Computed values

## CuAsS2 (Pnma)
r2SCAN results
unit cell volume (Z = 4): 312.0 Å³

## In2Ga2SeTe3 (Fmm2, no. 42)
LDA results
unit cell volume: 868.9 Å³
number of formula units Z: 4

## Ca4MgO5 (R-3m, no. 166)
r2SCAN results
unit-cell volume (hexagonal axes): 384.9 Å³
number of formula units Z: 3

## alpha-Zr (P63/mmc)
optB88-vdW results
cell volume V (2 atoms): 46.85 Å³
volume per atom: 23.42 Å³

## Gd2AlO3N (I4mm)
r2SCAN results
volume of the conventional unit cell (14 atoms): 163.1 Å³

## Li24CuZn7P4 (P3m1)
r2SCAN results
unit cell volume (Z = 1): 501.5 Å³
volume per atom: 13.93 Å³

## KSrSb (F-43m)
SevenNet-l3i5 (machine-learned potential) results
cell volume: 524.3 Å³
number of formula units Z: 4

## Cs3KAu2AsP (Pm)
PET-MAD-S 1.6 (machine-learned potential) results
cell volume V: 275.8 Å³
number of formula units Z: 1